Simulation summary

At the r2SCAN+rVV10 level, monoclinic GaTlNa2Br4 (space group P2/m) shows a ΔE_hull of 84 meV atom⁻¹, a crystal binding energy relative to isolated atoms of 2.93 eV/atom, a theoretical density of 4.52 g/cm^3 and a formation energy per atom including spin-orbit coupling of -1.205 eV/atom.